Calculated properties

ScInTe3 [Cmc2_1] | r2SCAN and r2SCAN+rVV10 | largest linear electro-optic coefficient: 3.79 pm/V | maximum electro-optic figure of merit n³r: 140 pm/V | largest electro-optic n³r normalised to the permittivity along the field: 7.97 pm/V